At the r2SCAN+rVV10 level, Cs$_{2}$KCrBr$_{6}$ [Fm$\bar{3}$m, #225] (remark: other calculations of this phase find no net moment) shows a net moment of 3.0 μB/formula unit.

At the r2SCAN level, Mn$_{2}$Co$_{4}$SiP [P4/mmm, #123] shows a total magnetic moment of 11.00 μB per formula unit.

According to r2SCAN0, SrCrZr$_{7}$O$_{16}$ [P1, #1] (remark: the magnetic order is undecided) has a net moment of 4.0 μB/formula unit.

At the r2SCAN+rVV10 level, In$_{9}$Ta$_{4}$F$_{24}$ [P$\bar{1}$, #2] shows a magnetic moment of 0.00 μB per formula unit.